According to SevenNet-0 (machine-learned potential), CsKPbF6 (No. 156) (remark: doubtful: the cell and its end members may not have kept one structure) has an enthalpy of mixing ΔH_mix from the P-3m1 end members Cs2PbF6 and K2PbF6 of 10.42 meV per atom.